## La0.5Y0.5Sc0.5In0.5O3/SrHfO3 on SrHfO3(001)
a dielectric-dependent hybrid+SOC results
remark: this method failed a lab check: barrier for electrons
conduction band lineup (SrHfO3 measured from La0.5Y0.5Sc0.5In0.5O3): -0.289 eV

## Mg0.375Cd0.125Zn0.5O/ZnO interface, (10−10) orientation, at the in-plane lattice constant of ZnO
HSE06+SOC results
conduction band lineup (ZnO measured from Mg0.375Cd0.125Zn0.5O): -0.172 eV
calculated energy gap of Mg0.375Cd0.125Zn0.5O: 3.009 eV
calculated energy gap of ZnO: 2.471 eV

## InAs/Ga0.5In0.5Sb interface, (001) orientation, at the in-plane lattice constant of In0.125Al0.875Sb
HSE06+SOC results
conduction band lineup (Ga0.5In0.5Sb measured from InAs): 0.734 eV
valence band lineup (InAs measured from Ga0.5In0.5Sb): -0.544 eV
calculated energy gap of InAs: 0.100 eV
calculated energy gap of Ga0.5In0.5Sb: 0.291 eV

## Al0.8125Ga0.1875N/Al0.1875Ga0.8125N on Al0.1875Ga0.8125N(0001)
HSE06+SOC results
conduction band lineup (Al0.1875Ga0.8125N measured from Al0.8125Ga0.1875N): -0.806 eV
calculated energy gap of Al0.8125Ga0.1875N: 4.765 eV
calculated energy gap of Al0.1875Ga0.8125N: 3.603 eV

## β-Al0.25In0.25Ga1.5O3/β-Ga2O3 on β-Al0.25In0.25Ga1.5O3(010)
a dielectric-dependent hybrid+SOC results
conduction band lineup (β-Ga2O3 measured from β-Al0.25In0.25Ga1.5O3): -0.024 eV
calculated energy gap of β-Al0.25In0.25Ga1.5O3: 4.944 eV
calculated energy gap of β-Ga2O3: 4.925 eV